Crystal & Symmetry & Case & Functional & Result \\
\hline
Ca2O10Si2SnTi & P-1 & Al atom occupying a Sn lattice site (Al_Sn) & r2SCAN with HSE06 band edges & unpaired-spin count for q = +1 0.00; unpaired-spin count for q = 0 1; unpaired-spin count for q = -1 0.00 \\
CaZn5Ga7 & Imm2 & - & r²SCAN & 400–700 nm absorption cross section per volume of a sphere in water in the small-particle limit 5.2 μm²/μm³; 700–1350 nm absorption cross section per volume of a sphere in water in the small-particle limit 1.4 μm²/μm³ \\
CsO12P4Y & P2_1/c & - & r²SCAN & theoretical VBM–CBM gap 6.5 eV \\
Ba6IrRh & C2/m & - & r2SCAN+rVV10 & Bader partial charge averaged over Ba sites 0.65 e; Bader partial charge averaged over Rh sites -1.85 e; Bader partial charge averaged over Ir sites -2.02 e \\
SrCaAuZn & Amm2 & - & r²SCAN & atomic volume 28 Å3/atom \\
CLa2Sb2Sc2 & I4/mmm & - & r²SCAN & Drude plasma energy ħΩ_p 2.56 eV; Fermi velocity vF (rms) 3.12 ×10⁵ m/s; ρ0 × λ 26.6 ×10⁻¹⁶ Ω m²; lowest Drude plasma frequency 2.22 eV; largest principal plasma frequency 2.71 eV; ρλ product along the best axis 25.2 ×10⁻¹⁶ Ω m² \\
La8RuRh3 & C222 & - & r²SCAN & number of 4d electrons per rhodium atom in filled states 8.3; Rh 4d-band center vs. EF (occupied states) -2.81 eV \\
CaGe2Ni4Sr & P-6m2 & - & r²SCAN & wavelength of the dip in R(λ) 540 nm; reflectivity at the dip wavelength 42 % \\